Calculated properties

We ran r²SCAN on BaFeN2 (Cmce, orthorhombic) and found that its highest magnetic moment on any atom is 2.51 Bohr magnetons, its J_s is 0.00 T and its ferromagnetic stabilization energy relative to the lowest competing magnetic order is -163 meV per magnetic atom.
We ran r²SCAN+U on Ba2NiPdO5 (P21/c, monoclinic) and found that its highest magnetic moment on any atom is 0.87 Bohr magnetons, its J_s is 0.00 T and its ferromagnetic stabilization energy relative to the lowest competing magnetic order is -9 meV per magnetic atom.
When Tl3Ru4O14 (C2, monoclinic) is calculated with r²SCAN (remark: the magnetic order is undecided), the highest magnetic moment on any atom is 1.21 Bohr magnetons, the J_s is 0.00 T, the absolute DOS spin polarization at E_F is 0.00 % and the ferromagnetic stabilization energy relative to the lowest competing magnetic order is -77 meV per magnetic atom.
When CoGaGe2 (Cmcm, orthorhombic) is calculated with r²SCAN, the highest magnetic moment on any atom is 1.47 Bohr magnetons, the J_s is 0.00 T and the absolute DOS spin polarization at E_F is 0.00 %.
We ran r²SCAN on Magnéli phase Ti6O11 (P-1, triclinic) (remark: the magnetic order is undecided) and found that its highest magnetic moment on any atom is 0.34 Bohr magnetons, its J_s is 0.07 T, its absolute DOS spin polarization at E_F is 89 % and its ferromagnetic stabilization energy relative to the lowest competing magnetic order is 0.0 meV per magnetic atom.
We ran r²SCAN+rVV10 on Ba2InO4 (I4/mmm, tetragonal) and found that its highest magnetic moment on any atom is 0.27 Bohr magnetons, its J_s is 0.10 T, its absolute DOS spin polarization at E_F is 100 % and its ferromagnetic stabilization energy relative to the lowest competing magnetic order is 5 meV per magnetic atom.
When MnSe (P4/nmm, tetragonal) is calculated with r²SCAN, the highest magnetic moment on any atom is 4.11 Bohr magnetons, the J_s is 0.00 T and the ferromagnetic stabilization energy relative to the lowest competing magnetic order is -353 meV per magnetic atom.
We ran r²SCAN on MnTi7O8(SO4)8 (P1, triclinic) (remark: the magnetic order is undecided) and found that its highest magnetic moment on any atom is 2.26 Bohr magnetons, its J_s is 0.05 T and its ferromagnetic stabilization energy relative to the lowest competing magnetic order is -1 meV per magnetic atom.
When YTiN (P63/mmc, hexagonal) is calculated with r²SCAN (remark: the magnetic order is undecided), the highest magnetic moment on any atom is 0.38 Bohr magnetons, the J_s is 0.12 T, the absolute DOS spin polarization at E_F is 8 % and the ferromagnetic stabilization energy relative to the lowest competing magnetic order is 0.0 meV per magnetic atom.
When AlTiS3 (P2/c, monoclinic) is calculated with r²SCAN+rVV10, the highest magnetic moment on any atom is 1.02 Bohr magnetons, the J_s is 0.01 T, the absolute DOS spin polarization at E_F is 32 % and the ferromagnetic stabilization energy relative to the lowest competing magnetic order is -89.7 meV per magnetic atom.
When Na2LiMnF5 (Ima2) is calculated with r²SCAN+U, the highest magnetic moment on any atom is 4.21 Bohr magnetons, the J_s is 0.00 T and the ferromagnetic stabilization energy relative to the lowest competing magnetic order is -17 meV per magnetic atom.
We ran PBE0 on Be8CoAl8Si7N24 (P1, triclinic) (remark: the magnetic order is undecided) and found that its highest magnetic moment on any atom is 2.94 Bohr magnetons and its J_s is 0.13 T.